Within r²SCAN+rVV10, C6H38B2MgN18 (R-3) is found to have an E_hull of 128 meV atom⁻¹, a crystal binding energy relative to isolated atoms of 3.92 eV/atom and a D_calc of 1.28 g/cm3. LaScSn (I4/mmm) was studied in DFT-r2SCAN, where its average interband contribution to Im(ε) in the 800–2500 nm range equals 18. HfTi3C2S2 (P3m1) was studied in DFT-r2SCAN, where its reflectance at a wavelength of 450 nm equals 34 %, its reflectance at a wavelength of 550 nm equals 43 %, its reflectance at a wavelength of 633 nm equals 49 % and its reflectance at a wavelength of 650 nm equals 50 %. Within DFT-r2SCAN, La2TiPd3Ge4 (P-4m2) is found to have a principal component of the electric field gradient at the lanthanum site of 3.84 ×10²¹ V/m², an asymmetry parameter of the electric field gradient at La of 0.68, an absolute value of the nuclear quadrupole coupling constant of lanthanum of 19.1 MHz, a position of the highest-frequency peak in the lanthanum NQR spectrum of 3.89 MHz, a principal component of the electric field gradient at the titanium site of 0.21 ×10²¹ V/m² and an asymmetry parameter of the electric field gradient at Ti of 0.00.